Computed values

Hg₃Zn₃S₂Te₄ [P3m1, no. 156] / Stillinger-Weber (force field) / K0: 56 GPa